Calculated properties

[r2SCAN + spin-orbit coupling] monoclinic CdSbP (No. 5), electrons as charge carriers (remark: The undoped crystal's own electrons and holes change the coefficient by 10 μV/K or more up to 10¹⁸ per cm³ at 600 K and up to 10¹⁹ at 900 K, and the second set's often at heavier doping and lower temperature too. Those values hang on the gap, and on giving electrons and holes the same relaxation time. r2SCAN usually makes a gap too narrow. HSE06 gives these bands a gap of 0.69 eV): Seebeck coefficient S at T = 600 K and doping concentration 1e+18 cm⁻³ = -371 uV/K, Seebeck coefficient S at T = 600 K and doping concentration 1e+19 cm⁻³ = -266 uV/K, Seebeck coefficient S at T = 600 K and doping concentration 1e+20 cm⁻³ = -116 uV/K
[r2SCAN + spin-orbit coupling] orthorhombic Sr5As4 (No. 64), electrons as charge carriers (remark: The undoped crystal's own electrons and holes change the coefficient by 10 μV/K or more up to 10¹⁸ per cm³ at 600 K and up to 10¹⁹ at 900 K, and the second set's often at heavier doping and lower temperature too. Those values hang on the gap, and on giving electrons and holes the same relaxation time. r2SCAN usually makes a gap too narrow. HSE06 gives these bands a gap of 1.03 eV): Seebeck coefficient S at T = 600 K and doping concentration 1e+18 cm⁻³ = -544 uV/K, Seebeck coefficient S at T = 600 K and doping concentration 1e+19 cm⁻³ = -541 uV/K, Seebeck coefficient S at T = 600 K and doping concentration 1e+20 cm⁻³ = -346 uV/K, Seebeck coefficient S at T = 600 K and doping concentration 1e+21 cm⁻³ = -151 uV/K
[r2SCAN + spin-orbit coupling] orthorhombic RbOH (rubidium hydroxide) (No. 36), mobile holes (h⁺): Seebeck coefficient S at T = 600 K and doping concentration 1e+18 cm⁻³ = 776 uV/K, Seebeck coefficient S at T = 600 K and doping concentration 1e+19 cm⁻³ = 578 uV/K, Seebeck coefficient S at T = 600 K and doping concentration 1e+20 cm⁻³ = 381 uV/K, Seebeck coefficient S at T = 600 K and doping concentration 1e+21 cm⁻³ = 200 uV/K
[r2SCAN + spin-orbit coupling] tetragonal Ba2TeF2 (No. 139), mobile holes (h⁺): Seebeck coefficient S at T = 600 K and doping concentration 1e+18 cm⁻³ = 667 uV/K, Seebeck coefficient S at T = 600 K and doping concentration 1e+19 cm⁻³ = 470 uV/K, Seebeck coefficient S at T = 600 K and doping concentration 1e+20 cm⁻³ = 281 uV/K, Seebeck coefficient S at T = 600 K and doping concentration 1e+21 cm⁻³ = 148 uV/K
[r2SCAN + spin-orbit coupling] hexagonal KAs4O6(N3) (No. 191), electrons as charge carriers: Seebeck coefficient S at T = 600 K and doping concentration 1e+18 cm⁻³ = -505 uV/K, Seebeck coefficient S at T = 600 K and doping concentration 1e+19 cm⁻³ = -310 uV/K, Seebeck coefficient S at T = 600 K and doping concentration 1e+20 cm⁻³ = -146 uV/K, Seebeck coefficient S at T = 600 K and doping concentration 1e+21 cm⁻³ = -90 uV/K
[r2SCAN + spin-orbit coupling] tetragonal K2PbP4O12 (No. 82), electrons as charge carriers: Seebeck coefficient S at T = 600 K and doping concentration 1e+18 cm⁻³ = -684 uV/K, Seebeck coefficient S at T = 600 K and doping concentration 1e+19 cm⁻³ = -486 uV/K, Seebeck coefficient S at T = 600 K and doping concentration 1e+20 cm⁻³ = -289 uV/K, Seebeck coefficient S at T = 600 K and doping concentration 1e+21 cm⁻³ = -104 uV/K
[r2SCAN + spin-orbit coupling] rhombohedral La3YS6 (No. 148), electrons as charge carriers: Seebeck coefficient S at T = 600 K and doping concentration 1e+18 cm⁻³ = -736 uV/K, Seebeck coefficient S at T = 600 K and doping concentration 1e+19 cm⁻³ = -537 uV/K, Seebeck coefficient S at T = 600 K and doping concentration 1e+20 cm⁻³ = -338 uV/K, Seebeck coefficient S at T = 600 K and doping concentration 1e+21 cm⁻³ = -134 uV/K
[HSE06 + spin-orbit coupling] rock-salt SrS (Fm-3m), holes: Seebeck coefficient S at T = 600 K and doping concentration 1e+18 cm⁻³ = 653 uV/K, Seebeck coefficient S at T = 600 K and doping concentration 1e+19 cm⁻³ = 455 uV/K, Seebeck coefficient S at T = 600 K and doping concentration 1e+20 cm⁻³ = 266 uV/K, Seebeck coefficient S at T = 600 K and doping concentration 1e+21 cm⁻³ = 120 uV/K
[HSE06 + spin-orbit coupling] orthorhombic CuSi2P3 (No. 44), electrons as charge carriers: Seebeck coefficient S at T = 600 K and doping concentration 1e+18 cm⁻³ = -90 uV/K, Seebeck coefficient S at T = 600 K and doping concentration 1e+19 cm⁻³ = -271 uV/K, Seebeck coefficient S at T = 600 K and doping concentration 1e+20 cm⁻³ = -178 uV/K, Seebeck coefficient S at T = 600 K and doping concentration 1e+21 cm⁻³ = -75 uV/K
[HSE06 + spin-orbit coupling] orthorhombic Ca2In2O5 (No. 46), mobile holes (h⁺): Seebeck coefficient S at T = 600 K and doping concentration 1e+18 cm⁻³ = 613 uV/K, Seebeck coefficient S at T = 600 K and doping concentration 1e+19 cm⁻³ = 415 uV/K, Seebeck coefficient S at T = 600 K and doping concentration 1e+20 cm⁻³ = 217 uV/K, Seebeck coefficient S at T = 600 K and doping concentration 1e+21 cm⁻³ = 45 uV/K
[r2SCAN + spin-orbit coupling] Ca2MgTeO6 (P21/c), electrons: Seebeck coefficient S at T = 600 K and doping concentration 1e+18 cm⁻³ = -515 uV/K, Seebeck coefficient S at T = 600 K and doping concentration 1e+19 cm⁻³ = -319 uV/K, Seebeck coefficient S at T = 600 K and doping concentration 1e+20 cm⁻³ = -141 uV/K, Seebeck coefficient S at T = 600 K and doping concentration 1e+21 cm⁻³ = -39 uV/K
[HSE06 + spin-orbit coupling] tetragonal LaCuOS (lanthanum copper oxysulfide) (No. 129), mobile holes (h⁺): Seebeck coefficient S at T = 600 K and doping concentration 1e+18 cm⁻³ = 679 uV/K, Seebeck coefficient S at T = 600 K and doping concentration 1e+19 cm⁻³ = 481 uV/K, Seebeck coefficient S at T = 600 K and doping concentration 1e+20 cm⁻³ = 286 uV/K, Seebeck coefficient S at T = 600 K and doping concentration 1e+21 cm⁻³ = 109 uV/K
[r2SCAN + spin-orbit coupling] Cu2MgSnSe4 (I-42m), electrons (remark: The undoped crystal's own electrons and holes change the coefficient by 10 μV/K or more up to 10¹⁸ per cm³ at 600 K and up to 10¹⁹ at 900 K, and the second set's often at heavier doping and lower temperature too. Those values hang on the gap, and on giving electrons and holes the same relaxation time. r2SCAN usually makes a gap too narrow. HSE06 gives these bands a gap of 0.91 eV): Seebeck coefficient S at T = 600 K and doping concentration 1e+18 cm⁻³ = -140 uV/K, Seebeck coefficient S at T = 600 K and doping concentration 1e+19 cm⁻³ = -123 uV/K, Seebeck coefficient S at T = 600 K and doping concentration 1e+20 cm⁻³ = -79 uV/K
[HSE] BaSmCuS3 (Cmcm), electrons: Seebeck coefficient S at T = 600 K and doping concentration 1e+18 cm⁻³ = -514 uV/K, Seebeck coefficient S at T = 600 K and doping concentration 1e+19 cm⁻³ = -318 uV/K, Seebeck coefficient S at T = 600 K and doping concentration 1e+20 cm⁻³ = -140 uV/K
[HSE06 + spin-orbit coupling] cubic BaSrCaSeO6 (No. 216), mobile holes (h⁺): Seebeck coefficient S at T = 600 K and doping concentration 1e+18 cm⁻³ = 821 uV/K, Seebeck coefficient S at T = 600 K and doping concentration 1e+19 cm⁻³ = 622 uV/K, Seebeck coefficient S at T = 600 K and doping concentration 1e+20 cm⁻³ = 424 uV/K, Seebeck coefficient S at T = 600 K and doping concentration 1e+21 cm⁻³ = 228 uV/K
[r2SCAN + spin-orbit coupling] anti-K2NiF4-type Ca4Bi2O, mobile holes (h⁺) (remark: The undoped crystal's own electrons and holes change the coefficient by 10 μV/K or more up to 10¹⁸ per cm³ at 900 K, and the second set's often at heavier doping and lower temperature too. Those values hang on the gap, and on giving electrons and holes the same relaxation time. r2SCAN usually makes a gap too narrow. HSE06 gives these bands a gap of 0.87 eV): Seebeck coefficient S at T = 600 K and doping concentration 1e+18 cm⁻³ = 476 uV/K, Seebeck coefficient S at T = 600 K and doping concentration 1e+19 cm⁻³ = 284 uV/K, Seebeck coefficient S at T = 600 K and doping concentration 1e+20 cm⁻³ = 119 uV/K
[r2SCAN + spin-orbit coupling] SrRh2Ge2 (I4/mmm), holes (remark: The undoped crystal's own electrons and holes change the coefficient by 10 μV/K or more up to 10²¹ per cm³ at 300 K, up to 10²¹ at 600 K and up to 10²¹ at 900 K, and the second set's often at heavier doping and lower temperature too. Those values, of which some even have their sign reversed, hang on the overlap, and on giving electrons and holes the same relaxation time): Seebeck coefficient S at T = 600 K and doping concentration 1e+18 cm⁻³ = -2 uV/K, Seebeck coefficient S at T = 600 K and doping concentration 1e+19 cm⁻³ = -2 uV/K, Seebeck coefficient S at T = 600 K and doping concentration 1e+20 cm⁻³ = -2 uV/K, Seebeck coefficient S at T = 600 K and doping concentration 1e+21 cm⁻³ = -3 uV/K
[r2SCAN + spin-orbit coupling] alpha-magnesium pyrovanadate (No. 14), mobile holes (h⁺) (remark: The holes are so heavy that they may hop rather than move in bands, which the calculation assumes): Seebeck coefficient S at T = 600 K and doping concentration 1e+18 cm⁻³ = 778 uV/K, Seebeck coefficient S at T = 600 K and doping concentration 1e+19 cm⁻³ = 580 uV/K, Seebeck coefficient S at T = 600 K and doping concentration 1e+20 cm⁻³ = 382 uV/K, Seebeck coefficient S at T = 600 K and doping concentration 1e+21 cm⁻³ = 185 uV/K
[HSE06 + spin-orbit coupling] tetragonal Ba2AgScO4 (No. 123), electrons as charge carriers: Seebeck coefficient S at T = 600 K and doping concentration 1e+18 cm⁻³ = -694 uV/K, Seebeck coefficient S at T = 600 K and doping concentration 1e+19 cm⁻³ = -496 uV/K, Seebeck coefficient S at T = 600 K and doping concentration 1e+20 cm⁻³ = -299 uV/K, Seebeck coefficient S at T = 600 K and doping concentration 1e+21 cm⁻³ = -114 uV/K
[r2SCAN + spin-orbit coupling] rhombohedral Bi6MoO12 (No. 148), electrons as charge carriers: Seebeck coefficient S at T = 600 K and doping concentration 1e+18 cm⁻³ = -699 uV/K, Seebeck coefficient S at T = 600 K and doping concentration 1e+19 cm⁻³ = -502 uV/K, Seebeck coefficient S at T = 600 K and doping concentration 1e+20 cm⁻³ = -311 uV/K, Seebeck coefficient S at T = 600 K and doping concentration 1e+21 cm⁻³ = -144 uV/K
[HSE06 + spin-orbit coupling] Zn2Ti3O8 (P4332), electrons: Seebeck coefficient S at T = 600 K and doping concentration 1e+18 cm⁻³ = -570 uV/K, Seebeck coefficient S at T = 600 K and doping concentration 1e+19 cm⁻³ = -373 uV/K, Seebeck coefficient S at T = 600 K and doping concentration 1e+20 cm⁻³ = -186 uV/K
[HSE06 + spin-orbit coupling] trigonal Sr4V2O9 (No. 165), electrons as charge carriers (remark: The electrons are so heavy that they may hop rather than move in bands, which the calculation assumes): Seebeck coefficient S at T = 600 K and doping concentration 1e+18 cm⁻³ = -822 uV/K, Seebeck coefficient S at T = 600 K and doping concentration 1e+19 cm⁻³ = -624 uV/K, Seebeck coefficient S at T = 600 K and doping concentration 1e+20 cm⁻³ = -425 uV/K, Seebeck coefficient S at T = 600 K and doping concentration 1e+21 cm⁻³ = -226 uV/K
[r2SCAN + spin-orbit coupling] cubic Ca6Si2NF (No. 225), mobile holes (h⁺) (remark: The undoped crystal's own electrons and holes change the coefficient by 10 μV/K or more up to 10¹⁸ per cm³ at 600 K and up to 10¹⁹ at 900 K, and the second set's often at heavier doping and lower temperature too. Those values hang on the gap, and on giving electrons and holes the same relaxation time. r2SCAN usually makes a gap too narrow. HSE06 gives these bands a gap of 0.66 eV): Seebeck coefficient S at T = 600 K and doping concentration 1e+18 cm⁻³ = 323 uV/K, Seebeck coefficient S at T = 600 K and doping concentration 1e+19 cm⁻³ = 313 uV/K, Seebeck coefficient S at T = 600 K and doping concentration 1e+20 cm⁻³ = 144 uV/K, Seebeck coefficient S at T = 600 K and doping concentration 1e+21 cm⁻³ = 51 uV/K
[HSE06 + spin-orbit coupling] tetragonal WO3 (tungsten(VI) oxide) (No. 113), mobile holes (h⁺): Seebeck coefficient S at T = 600 K and doping concentration 1e+18 cm⁻³ = 734 uV/K, Seebeck coefficient S at T = 600 K and doping concentration 1e+19 cm⁻³ = 536 uV/K, Seebeck coefficient S at T = 600 K and doping concentration 1e+20 cm⁻³ = 339 uV/K, Seebeck coefficient S at T = 600 K and doping concentration 1e+21 cm⁻³ = 155 uV/K
[r2SCAN + spin-orbit coupling] rhombohedral Rb2PbCr2O8 (No. 166), electrons as charge carriers: Seebeck coefficient S at T = 600 K and doping concentration 1e+18 cm⁻³ = -672 uV/K, Seebeck coefficient S at T = 600 K and doping concentration 1e+19 cm⁻³ = -474 uV/K, Seebeck coefficient S at T = 600 K and doping concentration 1e+20 cm⁻³ = -276 uV/K, Seebeck coefficient S at T = 600 K and doping concentration 1e+21 cm⁻³ = -94 uV/K
[HSE06 + spin-orbit coupling] trigonal Ba3ZrTi2O9 (No. 164), electrons as charge carriers: Seebeck coefficient S at T = 600 K and doping concentration 1e+18 cm⁻³ = -701 uV/K, Seebeck coefficient S at T = 600 K and doping concentration 1e+19 cm⁻³ = -503 uV/K, Seebeck coefficient S at T = 600 K and doping concentration 1e+20 cm⁻³ = -308 uV/K, Seebeck coefficient S at T = 600 K and doping concentration 1e+21 cm⁻³ = -134 uV/K
[r2SCAN + spin-orbit coupling] AlB2-type magnesium diboride, mobile holes (h⁺) (remark: The undoped crystal's own electrons and holes change the coefficient by 10 μV/K or more up to 10²¹ per cm³ at 300 K, up to 10²¹ at 600 K and up to 10²¹ at 900 K, and the second set's often at heavier doping and lower temperature too. Those values hang on the overlap, and on giving electrons and holes the same relaxation time. r2SCAN can close a real gap. HSE06 gives these bands no gap): Seebeck coefficient S at T = 600 K and doping concentration 1e+18 cm⁻³ = 5 uV/K, Seebeck coefficient S at T = 600 K and doping concentration 1e+19 cm⁻³ = 5 uV/K, Seebeck coefficient S at T = 600 K and doping concentration 1e+20 cm⁻³ = 5 uV/K, Seebeck coefficient S at T = 600 K and doping concentration 1e+21 cm⁻³ = 5 uV/K
[r2SCAN + spin-orbit coupling] orthorhombic Ca2MgSb2 (No. 36), mobile holes (h⁺) (remark: The undoped crystal's own electrons and holes change the coefficient by 10 μV/K or more up to 10¹⁸ per cm³ at 900 K, and the second set's often at heavier doping and lower temperature too. Those values hang on the gap, and on giving electrons and holes the same relaxation time. r2SCAN usually makes a gap too narrow. HSE06 gives these bands a gap of 0.85 eV): Seebeck coefficient S at T = 600 K and doping concentration 1e+18 cm⁻³ = 471 uV/K, Seebeck coefficient S at T = 600 K and doping concentration 1e+19 cm⁻³ = 280 uV/K, Seebeck coefficient S at T = 600 K and doping concentration 1e+20 cm⁻³ = 128 uV/K, Seebeck coefficient S at T = 600 K and doping concentration 1e+21 cm⁻³ = 47 uV/K
[r2SCAN + spin-orbit coupling] rhombohedral Ba3LaScS6 (No. 167), electrons as charge carriers: Seebeck coefficient S at T = 600 K and doping concentration 1e+18 cm⁻³ = -711 uV/K, Seebeck coefficient S at T = 600 K and doping concentration 1e+19 cm⁻³ = -512 uV/K, Seebeck coefficient S at T = 600 K and doping concentration 1e+20 cm⁻³ = -313 uV/K, Seebeck coefficient S at T = 600 K and doping concentration 1e+21 cm⁻³ = -99 uV/K
[HSE06 + spin-orbit coupling] rhombohedral Bi2SeS2 (No. 166), mobile holes (h⁺): Seebeck coefficient S at T = 600 K and doping concentration 1e+18 cm⁻³ = 657 uV/K, Seebeck coefficient S at T = 600 K and doping concentration 1e+19 cm⁻³ = 507 uV/K, Seebeck coefficient S at T = 600 K and doping concentration 1e+20 cm⁻³ = 314 uV/K, Seebeck coefficient S at T = 600 K and doping concentration 1e+21 cm⁻³ = 139 uV/K
[r2SCAN + spin-orbit coupling] monoclinic La5O2NS4 (No. 12), electrons as charge carriers: Seebeck coefficient S at T = 600 K and doping concentration 1e+18 cm⁻³ = -637 uV/K, Seebeck coefficient S at T = 600 K and doping concentration 1e+19 cm⁻³ = -439 uV/K, Seebeck coefficient S at T = 600 K and doping concentration 1e+20 cm⁻³ = -247 uV/K, Seebeck coefficient S at T = 600 K and doping concentration 1e+21 cm⁻³ = -82 uV/K
[HSE06 + spin-orbit coupling] AgZnInTe3 (Cm), holes: Seebeck coefficient S at T = 600 K and doping concentration 1e+18 cm⁻³ = 526 uV/K, Seebeck coefficient S at T = 600 K and doping concentration 1e+19 cm⁻³ = 333 uV/K, Seebeck coefficient S at T = 600 K and doping concentration 1e+20 cm⁻³ = 172 uV/K, Seebeck coefficient S at T = 600 K and doping concentration 1e+21 cm⁻³ = 53 uV/K